Calculated properties

When FeGa4Al(101) (space group I4/mcm) (terminated by a half-occupied layer of Ga2Al over Ga) is calculated with r2SCAN, the isotropic part of the surface stress tensor (positive for tension) is 0.6 N/m.
When SrNb10SiO19 (space group P63) is calculated with r2SCAN, the theoretical band gap Eg is 0.6 eV.
We ran r2SCAN on MnSi3P3 (space group P21) and found that its ħω_p is 1.34 eV, its rms band velocity at the Fermi level is 2.39 ×10⁵ m/s, its interconnect figure of merit ρλ is 70.7 ×10⁻¹⁶ Ω m², its lowest Drude plasma frequency is 0.54 eV, its maximum plasma frequency is 2.14 eV and its product of bulk resistivity and mean free path (ρ0λ) along the optimal axis is 29.3 ×10⁻¹⁶ Ω m².
When RbN3 (112) [I4/mcm] with a BaSe (100) [Fm-3m] overlayer is calculated with r2SCAN+rVV10 with HSE06 band edges, the valence band offset of BaSe with respect to RbN3 is 1.49 eV and the conduction band offset of BaSe with respect to RbN3 is -1.40 eV.
We ran r2SCAN on Pd4Au5 (space group I4/mmm) and found that its 11 component of the elastic stiffness tensor in Voigt notation is 229 GPa, its 12 component of the elastic stiffness tensor in Voigt notation is 122 GPa, its 13 component of the elastic stiffness tensor in Voigt notation is 154 GPa, its 33 component of the elastic stiffness tensor in Voigt notation is 199 GPa, its 44 component of the elastic stiffness tensor in Voigt notation is 62.1 GPa and its 66 component of the elastic stiffness tensor in Voigt notation is 24.4 GPa.
When ZrTiFe2 (space group P4/mmm) is calculated with r2SCAN + spin-orbit coupling, the κ (magnetic hardness) is 1.99, the BH_max limit is 16 kJ/m³ and the spin magnetization is 0.28 T.
When AlB2-type MnB2 (space group P6/mmm) is calculated with r2SCAN0, the ΘD is 876 K. In experiments on it, the Debye temperature is 630 K (calorimetric, low-temperature heat capacity).
When holes in AgCd2AlSe4 (space group I-42m) is calculated with HSE06 + spin-orbit coupling, the S (300 K, doping 1e+18 cm⁻³) is 539 uV/K, the S (300 K, doping 1e+19 cm⁻³) is 345 uV/K, the S (300 K, doping 1e+20 cm⁻³) is 180 uV/K and the S (300 K, doping 1e+21 cm⁻³) is 89 uV/K.
When Sr2SiO4 (strontium orthosilicate) (space group Fddd) is calculated with r2SCAN, the 44 component of the elastic stiffness tensor in Voigt notation is 14.7 GPa, the 55 component of the elastic stiffness tensor in Voigt notation is 25.1 GPa and the 66 component of the elastic stiffness tensor in Voigt notation is 16.5 GPa.
We ran r2SCAN on InNb6N3 (space group P63/mmc) and found that its mass density is 8.25 g/cc, its energy above the lowest-energy combination of other phases is 121 meV/atom, its cohesion energy is 6.36 eV atom⁻¹ and its electronic density of states at the Fermi level N(EF) is 0.51 per eV per atom.
We ran r2SCAN+SOC on BeGeN2 (space group I-42d) and found that its electron effective mass m* is 0.37 m_0.
When Rh5IrPt6 (space group Immm) is calculated with r2SCAN, the unscreened intraband plasma energy is 7.49 eV, the plasmonic figure of merit −ε′/ε″ at 633 nm is 1.1, the opaque-surface solar absorptance α_sol is 17 %, the luminous transmittance of a 10 nm thick film is 13 %, the spectral extent of optical hyperbolicity is 0.00 eV and the average imaginary part of the interband relative permittivity (800–2500 nm) is 59.